DFT results

| Formula | Space group | System | Method | Remark | Result |
|---|---|---|---|---|---|
| LaZnPO | P4/nmm | - | r2SCAN with HSE06 band edges | - | Fermi-level limit for hole doping measured upward from the top of the valence band 0.01 eV; n-type pinning energy below the conduction band minimum 0.03 eV |
| Sr5MnS6 | C2/m | - | r2SCAN+rVV10 | - | energy above hull (E_hull) 72 meV/atom; atomisation energy per atom 4.82 eV/atom; mass density 3.72 g/cc |
| NiAuSnSb | P3m1 | substitutional Ga on the Sn site (GaSn), substituted fraction x = 1/9 | r2SCAN | - | lattice constant a 4.118 Å; lattice constant c 5.351 Å; avg. dopant–NN distance (6 neighbors) 2.646 Å; relative change in volume per atom -1.104 % |
| half-Heusler ScPdBi | - | - | r2SCAN + spin-orbit coupling | The undoped crystal's own electrons and holes change the coefficient by 10 μV/K or more up to 10¹⁹ per cm³ at 300 K, up to 10²⁰ at 600 K and up to 10²⁰ at 900 K, and the second set's often at heavier doping and lower temperature too. Those values hang on the gap, and on giving electrons and holes the same relaxation time. HSE06 gives these bands a gap of 0.24 eV | intrinsic thermopower at room temperature 77 μV K⁻¹; intrinsic thermopower at 600 K 23 μV K⁻¹; intrinsic thermopower at 900 K 7 μV K⁻¹ |
| Cu5AgZn6 | Cmmm | - | r2SCAN | - | nearest-neighbour bond length d(Cu–Zn) 2.53 Å; nearest-neighbour bond length d(Ag–Zn) 2.65 Å |
| C12H26O2 | P21/c | - | r2SCAN+rVV10 | - | electron effective mass along b 1.8 mₑ; electron effective mass along a 3.1 mₑ; me* (⊥ ab) 16 mₑ |
| Sr3Mn2O7 | I4/mmm | at 600 K | r2SCAN+U | - | 50% quantile of the κL-weighted phonon frequency distribution 86 cm⁻¹; 90% quantile of the κL-weighted phonon frequency distribution 372 cm⁻¹ |
| cubic hafnium oxide (110)/niobium pentoxide (100) heterojunction | - | - | r2SCAN+rVV10 with HSE06 band edges | - | hole barrier from HfO2 into Nb2O5 -0.0212 eV; electron barrier from Nb2O5 into HfO2 1.30 eV |
| zinc indium selenide (100) with a gallium phosphide (110) overlayer | - | - | r2SCAN+rVV10 | - | work per unit area to separate the interface into two free surfaces 0.57 J m-2; d_min (film–substrate) 2.26 Å; interface dipole (ID) -0.72 eV |
| a-Al0.46La0.3Hf0.24OxNy (N/(N+O) = 0.3) | - | - | r2SCAN | a learned potential made the glass | εs 18.625 |
| Cu2ZnIn2S5 | Cm | - | r2SCAN | - | In 5p orbital occupancy per atom 1.5; S 3p orbital occupancy per atom 4.9; DOS-weighted average of E − E_VBM over occupied S 3p states -4.21 eV |
| TlMo2O2Cl7 | Pmmn | - | r2SCAN+U+rVV10 shifted to the HSE06 gap | - | RI at 589 nm (along a) 2.18; refractive index at 589 nm for light polarized along b 2.14; RI at 589 nm (along c) 2.26 |